DFT results

[r²SCAN+rVV10] LaHfSbO₆ (Pna2₁, no. 33): volume of the conventional unit cell (36 atoms) = 478.4 Å³, volume per atom = 13.29 Å³
[r²SCAN+rVV10] Li₂Tl₃Br₅ (Immm, no. 71): volume of the conventional unit cell (Z = 2) = 555.8 Å³